{"formula": "BaCa(O₂)₂", "sg": "P1̄", "xc": "a learned potential, harmonic, on a structure that the potential relaxed and DFT didn't", "MLIP-predicted lowest ω_opt(Γ) (< 0 if imaginary) [1/cm]": 101, "highest Γ-point phonon frequency without LO-TO splitting (machine-learning potential) [1/cm]": 914, "lowest phonon frequency at cell-doubling wavevectors from a machine-learning potential (negative if imaginary) [1/cm]": -99, "most negative phonon frequency (MLIP, 0 if no imaginary modes) [1/cm]": -99, "highest phonon wavenumber calculated with a machine-learning force field [1/cm]": 918}
{"formula": "Mg₃WP₄", "sg": "P3̄", "xc": "PET-MAD, harmonic, on a structure that the potential relaxed and DFT didn't", "MLIP-predicted lowest ω_opt(Γ) (< 0 if imaginary) [1/cm]": 25, "highest Γ-point phonon frequency without LO-TO splitting (machine-learning potential) [1/cm]": 554, "lowest phonon frequency at cell-doubling wavevectors from a machine-learning potential (negative if imaginary) [1/cm]": 10, "most negative phonon frequency (MLIP, 0 if no imaginary modes) [1/cm]": 0, "highest phonon wavenumber calculated with a machine-learning force field [1/cm]": 554, "MLIP-predicted mean phonon wavenumber [1/cm]": 248}